DFT results

PBEsol gives ordered Hg₀.₇₅Zn₀.₂₅Se (P3m1) a volume of the unit cell of 218.6 Å³ and a number of atoms in the cell of 8. PBE predicts that Cd₅S₄Se (Imm2) has a volume of the conventional unit cell of 538.3 Å³ and a number of formula units Z of 2. PBE gives GeN₂OSi (Cm) a cell volume of 264.1 Å³ and a number of atoms in the cell of 20. PBEsol predicts that InTaO2 (R-3m) has a cell volume (hexagonal axes) of 181.3 Å³ and a number of atoms in the cell of 12. r2SCAN+rVV10 predicts that ReS₈Sn₂Ta (Pmm2) has a unit cell volume of 252.0 Å³ and a number of atoms in the cell of 12. r2SCAN predicts that rutile-type iron(II) fluoride has a cell volume of 71.94 Å³ and a number of formula units Z of 2. HSE06 gives Li₄O₄Rh (I4/m) a volume of the unit cell (Z = 2) of 187.1 Å³ and a volume per atom of 10.40 Å³. r2SCAN predicts that Ga₃Ni₄Sc₂ (Cmce) has a conventional cell volume (Z = 4) of 510.1 Å³. PBE predicts that ordered InGa₀.₅Al₀.₅Se₃ (R3) has a unit-cell volume (hexagonal axes) of 724.2 Å³ and a number of atoms in the cell of 30. GFN1-xTB (tight binding) predicts that B5N3P2 (Cm) (remark: doubtful) has a volume of the unit cell of 203.1 Å³ and a number of atoms in the cell of 20. r2SCAN+U predicts that Ag₃Fe₄O₈ (C2/m) has a unit cell volume of 390.6 Å³, a number of formula units Z of 2 and a volume per atom of 13.02 Å³. HSE06 predicts that cadmium telluride (Pbca) has a cell volume V of 596.3 Å³, a number of formula units Z of 8 and a volume per atom of 37.27 Å³. LDA predicts that half-Heusler yttrium platinum bismuthide has a unit cell volume of 288.2 Å³ and a number of formula units Z of 4. revPBE gives dibarium nitride (R3̄m) a cell volume V (hexagonal axes, 9 atoms) of 314.2 Å³. HSE06+D3 predicts that C₈H₁₈N₂S₄ (C2/m) has a conventional cell volume of 708.9 Å³ and a number of formula units Z of 2. SCAN predicts that body-centered cubic tungsten has a volume of the unit cell of 31.16 Å³ and a number of atoms in the cell of 2. r2SCAN+rVV10 gives As₄Sn₂Ti (C2/m) a unit cell volume (Z = 12) of 1847 Å³. vdW-DF2 gives CNTi₂ (R3̄m) a unit cell volume (hexagonal axes, 12 atoms) of 126.2 Å³. MACE-MPA-0 (machine-learned potential) predicts that manganese selenide (P6₃/mmc) (remark: not the ground state) has a unit-cell volume of 80.53 Å³ and a number of formula units Z of 2. HSE06 gives Na₂PS₄Tl (I4̄2m) a cell volume V of 405.4 Å³, a number of formula units Z of 2 and a volume per atom of 25.34 Å³. r2SCAN+U predicts that Ba₇Mn₂O₉ (P1̄) has a unit cell volume (Z = 1) of 345.2 Å³. r2SCAN+rVV10 gives LaS₂Tl (R3̄m) a conventional cell volume (hexagonal axes, Z = 3) of 346.1 Å³. rSCAN gives wurtzite boron phosphide (P6₃mc) a conventional cell volume (4 atoms) of 46.51 Å³. TM gives B19 MoPt a unit cell volume of 60.00 Å³ and a number of formula units Z of 2.